First-principles data

r2SCAN+U gives layered LiCoO2 (#166) a r2SCAN+U lattice heat capacity per unit volume at 298 K in the harmonic approximation of 3.62 MJ/(m³·K).